First-principles data

- Ru3Mo (P-6m2): r2SCAN S11 + S12 at 0 K 1.64 1/TPa, elastic compliance S13 at 0 K -0.53 1/TPa, elastic compliance S33 at 0 K 2.07 1/TPa
- GaAl7O12 (R-3): r2SCAN S11 + S12 at 0 K 1.73 1/TPa, elastic compliance S13 at 0 K -0.43 1/TPa, elastic compliance S33 at 0 K 2.32 1/TPa
- V2Co3O8 (Cmc2_1): r2SCAN+U elastic compliance S11 at 0 K 7.16 1/TPa, elastic compliance S22 at 0 K 5.90 1/TPa, elastic compliance S33 at 0 K 6.65 1/TPa, elastic compliance S12 at 0 K -1.66 1/TPa, elastic compliance S13 at 0 K -2.40 1/TPa, elastic compliance S23 at 0 K -1.90 1/TPa
- TiZrAs (I4/mmm): r2SCAN S11 + S12 at 0 K 3.66 1/TPa, elastic compliance S13 at 0 K -1.22 1/TPa, elastic compliance S33 at 0 K 4.61 1/TPa
- marcasite-type RuTe2 (Pnnm): r2SCAN elastic compliance S11 at 0 K 7.01 1/TPa, elastic compliance S22 at 0 K 4.28 1/TPa, elastic compliance S33 at 0 K 6.01 1/TPa, elastic compliance S12 at 0 K -1.09 1/TPa, elastic compliance S13 at 0 K -2.59 1/TPa, elastic compliance S23 at 0 K -0.55 1/TPa